Simulation summary

IrReY$_2$CaH$_{12}$ [R3m, rhombohedral] | r²SCANh | unit cell volume (hexagonal axes): 524.8 Å³ | number of formula units Z: 3
rock-salt scandium monoarsenide | r²SCAN+rVV10 | unit cell volume (8 atoms): 162.6 Å³
In$_4$Au$_4$Ca$_3$ [Immm, orthorhombic] | r2SCAN | unit cell volume (Z = 2): 524.0 Å³
Na3MoO3F3 [R3] | PBEsol | unit cell volume (hexagonal axes, Z = 3): 398.8 Å³ | volume per atom: 13.29 Å³
Zn2SnAs3 [Cm] | MACE-MPA-0 (machine-learned potential) | unit cell volume: 305.4 Å³ | number of formula units Z: 2 | volume per atom: 25.45 Å³
AlIn$_3$O$_6$ [P$\bar{6}$m2, hexagonal] | r2SCAN | unit cell volume: 122.1 Å³ | number of formula units Z: 1 | volume per atom: 12.21 Å³
In$_3$AuY$_3$ [C2/m, monoclinic] | r2SCAN | unit cell volume (Z = 4): 730.0 Å³
Cd$_4$Ti$_2$N [P$\bar{3}$m1, trigonal] | r2SCAN | unit cell volume (7 atoms): 118.8 Å³
AlCaGeO$_4$F [C2/c, monoclinic] | SevenNet-l3i5 (machine-learned potential) | unit cell volume: 379.1 Å³ | number of atoms in the cell: 32
Re2STe3 [P3m1] | rev-vdW-DF2 | unit cell volume: 138.4 Å³ | number of atoms in the cell: 6
Pt$_2$FeMn [Pmmm, orthorhombic] | PBEsol | unit cell volume: 54.35 Å³ | number of formula units Z: 1
AlMg$_2$CuSe$_4$ [I$\bar{4}$2m, tetragonal] | r2SCAN | unit cell volume: 381.0 Å³ | number of atoms in the cell: 16
Cd$_4$SSe$_2$Te [Pmm2, orthorhombic] | LDA | unit cell volume: 224.9 Å³ | number of formula units Z: 1 | volume per atom: 28.11 Å³
In$_2$RhSm [Cmcm, orthorhombic] | r2SCAN | unit cell volume: 353.9 Å³ | number of formula units Z: 4
InAsSe$_3$ [Pnma, orthorhombic] | r²SCAN+rVV10 | unit cell volume (Z = 4): 536.6 Å³ | volume per atom: 26.83 Å³
Mn$_3$CuO$_2$F$_6$ [P2$_1$/c, monoclinic] | PBE+U | unit cell volume: 290.9 Å³ | number of formula units Z: 2